Simulation summary

According to PBE, Na3AgO2 (space group Ibam, No. 72) has an enthalpy of formation of -1.03 eV/atom.